According to r2SCAN, Nb2VSn (P42/mmc) has a net magnetic moment of 0.00 μB/atom.